{"formula": "Sc3YGe4", "sg": "No. 8", "xc": "SevenNet-0 (machine-learned potential)", "conventional cell volume (16 atoms) [Å³]": 325.2, "volume per atom [Å³]": 20.33}